DFT results

When delafossite AgGaO2 (R-3m) is calculated with r2SCAN, the fixed-lattice dE_CBM/dT at 300 K is -0.22 meV/K, the fixed-lattice zero-point renormalisation of the conduction band edge is -80 meV and the CBM renormalization at 300 K without thermal expansion is -122 meV.